Computed values

Q: What does r²SCAN give for Cu2HfSeS2 (space group C2/m, no. 12)?
A: The bulk modulus (K) is 53.5 GPa.

Task: estimate the r2SCAN+rVV10 result for RbTmSiSe4 (space group P2_1/m, no. 11).
Answer: average electron effective mass 0.72 mₑ

Task: estimate the r²SCAN result for Ba2MgH6 (space group P-3m1, no. 164).
Answer: calculated band-gap energy 3.42 eV

Q: What does r2SCAN+rVV10 give for amorphous Ga8In14Se5Te73 (remark: a learned potential made the glass; this method failed its lab check; its conductivities tend to be low)?
A: The κ_AF(600 K) is 0.137 W/mK.

Q: What does r²SCAN give for MgPd4Pt (space group Cmmm, no. 65)?
A: The shear modulus is 57.1 GPa, the E is 154 GPa, the Poisson ratio (ν) is 0.35, the ρ is 11.9 g/cm^3, the bulk modulus (K) is 171 GPa and the elastic anisotropy index Aᵁ is 1.0.

Task: estimate the r²SCAN result for the neutral V_Au defect (next to 7 Au, 1 Ba and 6 Pd) in BaPd5Au7 (space group C2, no. 5) (26-atom simulation cell).
Answer: near-Fermi-level density of states (DOS, window half-width ≈ 0.4 eV) 0.488 states/eV per atom

Q: What does G0W0+BSE give for ilmenite-type LiNbO3 (space group R-3) (+1.5% uniaxial strain along [1-100])?
A: The lowest direct exciton binding energy is 0.977 eV, the optical gap (lowest bright exciton) is 5.391 eV and the n at 589 nm including e–h interaction is 2.104.
When unstrained LiNbO3 (R3c) is measured, the refractive index is 2.23.

Task: estimate the r²SCAN result for MoRu7 (space group P-6m2, no. 187).
Answer: total e–ph coupling constant 0.54, Σλ_ν/λ for the three lowest phonon branches (ν = 1–3) 11 %, superconducting critical temperature T_c 2.6 K, anisotropic superconducting transition temperature 2.7 K, T_c^McMillan 2.8 K and critical temperature T_c estimated with the Allen–Dynes equation 2.8 K

Q: What does PBEsol give for ordered Rb0.5K0.5ZnP (space group P-3m1, no. 164)?
A: The θ_D^el is 321.3 K.

Task: estimate the r²SCAN result for the (10-14) face of trigonal dititanium carbide (space group R-3m, no. 166).
Answer: surface formation energy 2.04 J/m²

Task: estimate the PBE0 result for Al on Ge's site next to a vacancy of O in rutile GeO2 (space group P42/mnm).
Answer: E_bind for Al_Ge′ + V_O•• → (Al_Ge–V_O)• (positive means attraction) 0.87 eV and E_bind for Al_Ge′ + V_O× → (Al_Ge–V_O)′ (positive means attraction) 0.24 eV

Q: What does r²SCAN give for CrNiIr6 (space group P4/mmm)?
A: The resistivity × MFP, worst axis is 7.14 ×10⁻¹⁶ Ω m² and the degree of spin polarization of the current is -29 %.